DFT results

Calculations on orthorhombic CdMg3Se4 (Pmm2) with DFT (PBEsol) yield a lowest ω_opt(Γ) (< 0 if imaginary) of 45.06 cm⁻¹, a ⟨ε∞⟩ of 5.296 and a long-wavelength index of refraction (isotropic average) of 2.301.

Calculations on rhombohedral Cl8Hg3Mg (R-3m) with r²SCAN+rVV10 yield a splitting of the top two valence bands of 0.00 eV.

With r²SCAN+rVV10, we obtain for trigonal Cl6MgNaNp (P-31c) a Mg–Cl nearest-neighbor distance of 2.50 Å, a Np–Cl nearest-neighbor distance of 2.75 Å and a Na–Cl nearest-neighbor distance of 2.81 Å.

With DD-RSH-CAM, we obtain for hydrogen at an interstitial site (H_i) in wolframite-type O4ScTa (remark: further charges may be stable) a trap level Et − Ev (+1/-1) of 5.64 eV and a trap depth Ec − Et (+1/-1) of 1.43 eV.